1. dimanganese arsenide [P4/nmm], +3% uniaxial strain along [100], other dimensions held: r²SCAN average nearest-neighbor distance 2.587 Å, d_min(Mn–first shell) 2.577 Å, maximum first-shell Mn–neighbour separation r_max 3.502 Å